When Al2PAs (P1) is calculated with PBEsol+D3(BJ) (remark: doubtful: it includes the strain energy of another functional's geometry), the configurational energy (I-42d ordering taken as zero) is 3.131 meV/atom.